* Cu2GeTe3 (Imm2): r2SCAN+rVV10 modulus of rigidity 25 GPa, modulus of elasticity 66 GPa
* CdP4 (P21/c): r²SCAN effective mass of electrons at an angle of 26° to the normal of the (100) plane 0.35 m₀, me* perpendicular to that axis 0.77 m₀
* C17H10AgF5N4O2 (P-1): r2SCAN+rVV10 Ag 4d electron count per atom (filled states) 9.9, occupied Ag 4d band center relative to the valence band maximum -1.72 eV, C 2p electron count per atom (filled states) 2.5, occupied C 2p band center relative to the valence band maximum -5.74 eV, O 2p electron count per atom (filled states) 4.7, occupied O 2p band center relative to the valence band maximum -3.24 eV
* Cd2Ge2P3Sb (C2): r²SCAN (remark: without LO-TO splitting) highest optical phonon frequency at Γ 364 cm-1
* C9H22ClNO6 (P-1): r2SCAN+rVV10 closest H–O contact distance 0.97 Å, closest H–N contact distance 1.04 Å, closest C–H contact distance 1.09 Å, closest H–Cl contact distance 2.05 Å
* CdZn2Ga (P4/mmm): HSE06 (remark: doubtful) mean carrier speed at the Fermi energy 13.95 10⁵ m/s
* rock-salt ThC: r²SCAN temperature coefficient of resistivity at 300 K 0.39 % per K, resistivity ρ at T = 77 K 6.0 micro-ohm cm, 8 nm wire resistivity at 300 K along the best of three axes 75 micro-ohm cm, current-weighted carrier mean free path ℓ (300 K) 4.9 nm, Drude relaxation time at 300 K 7.9 fs, κe (Wiedemann–Franz, 300 K) 14 W/m·K
* K2Nb4O11 (P1): r²SCAN modulus of rigidity 58 GPa, modulus of elasticity 153 GPa
* NbPd12Zn3 (P4/mmm): r²SCAN L* 84, a* -2, b* value 8, CIELAB chroma 8
* Lu5Os2O12 (C2/m): r²SCAN formation enthalpy -2.9 eV per atom
* ScTaIr2Sb2 (Pmn2_1): GGA-PBEsol (remark: doubtful: the result may have an error that comes from the set-up or the analysis) mh* (harmonic average over directions) 0.713 m₀
* Cu3SbTe4 (I-42m): r²SCAN cell volume per atom 28 Å^3/atom
* Ca(ClO2)2 (Ccce): r2SCAN+rVV10 (remark: without LO-TO splitting) highest optical phonon frequency at Γ 854 cm-1
* Gd3RuO7 (Cmcm), (101) surface, ending in half a plane of O over O and O: r²SCAN displacement of surface oxygen atoms away from the middle of the slab -0.16 Å
* Ca2YMgTe4 (P2/m): r2SCAN+rVV10 44 component of the elastic stiffness tensor in Voigt notation 39.1 GPa, 55 component of the elastic stiffness tensor in Voigt notation 37.5 GPa, 66 component of the elastic stiffness tensor in Voigt notation 27.9 GPa, 15 component of the elastic stiffness tensor in Voigt notation -11.5 GPa, 25 component of the elastic stiffness tensor in Voigt notation 12.5 GPa, 35 component of the elastic stiffness tensor in Voigt notation 1.5 GPa
* TiB/diamond(001) interface: r2SCAN with HSE06 band edges (remark: this method failed its lab check) n-SBH 3.71 eV, p-SBH 1.59 eV
* Li3Eu2NbN4 (C2/c): r²SCAN E_hull 55 meV per atom, E_coh per atom 4.50 eV per atom, crystallographic density Dx 5.71 g/cm^3
* cubic Cu3NbSe4(100)/orthorhombic RuP2(101) interface: r2SCAN+rVV10 smallest cross-interface atomic separation 2.33 Å
* Cr3Ni3Pd (Amm2): r²SCAN formation enthalpy 0.0 eV per atom
* (01-15) Ga2S3 surface (R-3m), terminated by S over Ga2S, from the bulk band edges: r2SCAN+rVV10 surface IP 5.9 eV
* Ag4NiIn3 (P2/m): OFR2 calculated band gap Eg 0.0 eV
* SrAu2P4 (Fddd): r²SCAN highest infrared-active longitudinal optical mode frequency 420 cm-1
* Ce4RhBr5 (C2/m): r2SCAN+U closest Ce–Rh contact distance 2.77 Å, closest Ce–Br contact distance 3.02 Å
* Na3IrO4 (Cmmm): r²SCAN modulus of rigidity 52.7 GPa, modulus of elasticity 132 GPa, Poisson ratio 0.25, crystallographic density Dx 5.84 g/cm^3, bulk modulus 84.5 GPa, universal elastic anisotropy index 0.62